Computed values

Task: estimate the DFT (r2SCAN) result for Ga7Mn2Mg3 (space group C2/c).
Answer: net magnetization 0.00 μ_B/atom